r²SCAN predicts that LiNiPO4 [Cmcm] (element: Li) has a mean binding energy of the Li of 4.62 eV per atom, a mean voltage for removing all the Li of 4.62 V, a swelling with the Li, against the emptied crystal of 12.0 %, an energy above rivals with all the Li removed of 57 meV per atom and a mean voltage of taking out all its Li of 4.62 V.

r2SCAN+U predicts that LiMn₂AsO₆ [P1] (element: Li) has a mean binding energy of the Li of 3.51 eV per atom, a mean voltage for removing all the Li of 3.51 V, a swelling with the Li, against the emptied crystal of 14.6 %, an energy above rivals with all the Li removed of 29 meV per atom and an energy above rivals once emptied of Li of 29 meV per atom.

r2SCAN+U gives Li₂Fe₂(SO₄)₂F₃ [P1] (element: Li) a mean binding energy of the Li of 4.89 eV per atom, a mean voltage for removing all the Li of 4.89 V, a swelling with the Li, against the emptied crystal of 2.2 %, an energy above rivals with all the Li removed of 114 meV per atom and a mean voltage of taking out all its Li of 4.89 V.